{"compound": "O6PuRa2U", "space_group": "No. 225", "method": "r2SCAN+U", "site moments (U) [μB]": 0.99, "site moments (Pu) [μB]": 4.26, "site moments (O) [μB]": -0.04}
{"compound": "Cl8KNpSr2", "space_group": "No. 10", "method": "r2SCAN+U", "site moments (Np) [μB]": 3.71}